When SnTiSe$_2$ (space group P6$_3$/mmc) is calculated with DFT-r2SCAN, the magnitude of the spin contribution to the titanium magnetic moment in the presence of SOC is 0.54 Bohr magnetons and the net spin magnetic moment including spin–orbit interaction is 0.71 μB per formula unit.

When W$_2$NpNaO$_8$ (space group I$\bar{4}$) is calculated with DFT-r2SCAN, the magnitude of the spin contribution to the neptunium magnetic moment in the presence of SOC is 3.31 Bohr magnetons.

We ran r2SCAN+U+rVV10 on NiTlCsI$_4$ (space group P2$_1$/m) and found that its magnitude of the spin contribution to the nickel magnetic moment in the presence of SOC is 1.56 Bohr magnetons.

We ran DFT-r2SCAN on Pu$_2$P$_3$N$_7$ (space group P2$_1$2$_1$2) and found that its magnitude of the spin contribution to the plutonium magnetic moment in the presence of SOC is 4.24 Bohr magnetons and its net spin magnetic moment including spin–orbit interaction is 9.70 μB per formula unit.

When UPa$_2$K$_2$Se$_6$ (space group C2/m) is calculated with r2SCAN+rVV10, the magnitude of the spin contribution to the protactinium magnetic moment in the presence of SOC is 1.12 Bohr magnetons, the magnitude of the spin contribution to the uranium magnetic moment in the presence of SOC is 2.49 Bohr magnetons and the net spin magnetic moment including spin–orbit interaction is 5.74 μB per formula unit.

We ran DFT-r2SCAN on Pt$_3$CoGe$_4$ (space group Pm) and found that its magnitude of the spin contribution to the cobalt magnetic moment in the presence of SOC is 0.97 Bohr magnetons.

We ran DFT-r2SCAN on Au$_5$Fe (space group P$\bar{6}$2m) and found that its magnitude of the spin contribution to the iron magnetic moment in the presence of SOC is 3.41 Bohr magnetons and its net spin magnetic moment including spin–orbit interaction is 3.48 μB per formula unit.

We ran DFT-r2SCAN on SnIn$_4$Co$_2$Hf$_4$ (space group P2/m) and found that its magnitude of the spin contribution to the cobalt magnetic moment in the presence of SOC is 1.03 Bohr magnetons.